First-principles data

Cu<sub>2</sub>O in Pn-3m, No. 224
functional: HSE06 hybrid DFT
magnetic moment: 0.00 μB per formula unit